First-principles data

1. Fe$_{5}$Li$_{3}$O$_{8}$ (C2/m), start: HSE06: G0W0 from HSE06 exchange splitting of the conduction band minimum from G0W0 on top of HSE06 2.87 eV, splitting between majority- and minority-spin valence band edges in HSE06-based G0W0 0.74 eV